Calculated properties

Task: estimate the PBEsol result for Al7As3P2Sb2 in R3m (biaxially strained by -3% in the (10-10) plane).
Answer: V/N 22.9 A^3/atom

Q: What does PBEsol give for AlCuTi in P63/mmc?
A: The lowest optical-branch frequency at the BZ center (negative for an imaginary mode) is 98.96 cm-1, the phonon-limited basal-plane resistivity at 300 K is 108.0 μΩ-cm, the phonon-limited resistivity along the c axis at 300 K is 21.52 μΩ-cm, the electron-phonon coupling constant λ is 0.626 and the electron MFP at 300 K is 2.122 nm.